First-principles data

## InPd7Sb2As2 (100) surface (C2/m, monoclinic), 8.1 Å thick film
r2SCAN results
surface energy: 0.97 J/m²

## NaBi3Se4 (Pm-3m), (221) surface
r2SCAN+rVV10 results
surface energy: 0.16 J/m²

## niccolite (nickel monoarsenide), (10-11) face, non-spin-polarized
r2SCAN+rVV10 results
surface energy: 1.15 J/m²

## IrFeO4 (100) surface (Cmmm, orthorhombic)
r2SCAN results
surface energy: 0.77 J/m²

## GaSiPN4 (21-31) surface (R-3, rhombohedral)
r2SCAN results
surface energy: 2.23 J/m²

## IrBa2O3 (001) surface (Immm, orthorhombic), 13.3 Å thick film
SevenNet-0 (machine-learned potential) results
surface energy: 0.22 J/m²

## Bi4AgS7 (001) surface (Cm, monoclinic)
r2SCAN+rVV10 results
surface energy: 0.29 J/m²

## Pt4BaSi4 (110) surface (I4/m, tetragonal), top layer half a plane of Ba, then Pt
r2SCAN results
surface energy: 1.11 J/m²